Computed values

| compound | symmetry | system | theory | result |
|---|---|---|---|---|
| (001) C2NS3Sc6 surface | C2/m | top layer half a layer of S, then 3 Sc | r2SCAN meta-GGA | outer atoms move out from slab middle (S) -0.08 Å |
| UGeS | P4/nmm | (001) surface, ending in S over U | r2SCAN meta-GGA | outer atoms move out from slab middle (S) 0.04 Å |
| (110) Mo2O6W surface | P4_2/mnm | top layer O, then 2 O | r²SCAN+U | outer atoms move out from slab middle (O) -0.13 Å |
| (001) Ag2CuTaTe4 surface | P-42m | top layer half a layer of Cu, then 2 Te | r²SCAN+rVV10 | outer atoms move out from slab middle (Cu) -0.39 Å |
| (20-1) CuYZn surface | C2/m | top layer Y, then Zn | r2SCAN meta-GGA | outer atoms move out from slab middle (Y) -0.08 Å |